Computed values

When SrV2H6 (P6/mmm) is calculated with r2SCAN meta-GGA, the energy of formation is -0.36 eV per atom.
When B2NP (P3m1) is calculated with PET-OMAD-S (machine-learned potential), the energy of formation is -0.35 eV per atom.
When the Li-Mg compound Li5Mg3 (Cmmm) is calculated with LAK, the energy of formation is -0.03 eV per atom.
We ran r2SCAN meta-GGA on the Ir-Au-Zn compound IrAu3Zn4 (Im-3m) and found that its energy of formation is -0.20 eV per atom.